Computed values

Crystal & Space group & Theory & Real part of the relative permittivity at 633 nm & ε″(633 nm) \\
\hline
monoclinic TiVS4 & #12 & r²SCAN+rVV10 & 7.4 & 15 \\